DFT results

ScSi(001) on a TeO2(100) substrate was studied in r²SCAN+rVV10, where its shortest distance across equals 1.95 Å and its interface dipole equals 0.134 eV.
YGe3(010) on a cubic CdSe(100) substrate was studied in r²SCAN+rVV10, where its shortest distance across equals 2.75 Å and its interface dipole equals -1.34 eV.